First-principles data

Ca$_{6}$Ni$_{2}$Bi (Immm)
functional: r2SCAN
number of interstitial electrons per formula unit: 1.05